We ran DFT-PBEsol on MnCu4ZnAlGa in P4/mmm (remark: another spin order may be lower) and found that its magnetic moment is 3.19 μB/formula unit.